Simulation summary

NbKSe2 (space group P6_3/mmc, #194) | r²SCAN+rVV10 | unit cell volume 180.7 Å³ | number of atoms in the cell 8
TiSi2O6 (space group P-31m, #162) | SevenNet-0 (machine-learned potential) | unit cell volume (9 atoms) 79.77 Å³
PdGeP (space group P2_13, #198) | r2SCAN meta-GGA | conventional cell volume (Z = 4) 206.4 Å³
TiBrCl (space group R3m, #160) | HSE06+D3 | cell volume V (hexagonal axes) 212.0 Å³ | number of formula units Z 3 | volume per atom 23.56 Å³
Y2SbTe (space group R-3m, #166) | DFT (PBEsol) | volume of the unit cell (hexagonal axes, 12 atoms) 341.3 Å³
SnGe (space group P63/mmc) | DFT (PBE) | cell volume V 100.1 Å³ | number of formula units Z 2
RbICl (space group Cmcm) | r²SCAN+rVV10 | cell volume 1002 Å³ | number of atoms in the cell 24
B1 YN | DFT (PBEsol) | conventional cell volume (8 atoms) 114.4 Å³
Be3N2 (space group P63/mmc) | r2SCAN meta-GGA | volume of the unit cell 67.80 Å³ | number of atoms in the cell 10
LuO2 (space group C2/m, #12) | PET-OMAD-S (machine-learned potential) | cell volume V (Z = 4) 147.3 Å³
NiWO9P2 (space group Pnma, #62) | r²SCAN+U | unit cell volume (52 atoms) 689.0 Å³
VRbN2 (space group Cmce, #64) | r2SCAN meta-GGA | volume of the unit cell 594.2 Å³ | number of atoms in the cell 32 | volume per atom 18.57 Å³
HgK2O2 (space group I4/mmm, #139) | PET-OMat-S (machine-learned potential) | unit-cell volume 226.3 Å³ | number of atoms in the cell 10
ZnPd6Hf (space group P4/mmm, #123) | SevenNet-0 (machine-learned potential) | cell volume (Z = 1) 126.3 Å³
Bi2VTi4 (space group I4/mcm, #140) | r2SCAN meta-GGA | cell volume 574.2 Å³ | number of formula units Z 4
Cd2Zn3S2Te3 (space group Cm) | Stillinger-Weber (force field) | unit cell volume (20 atoms) 534.8 Å³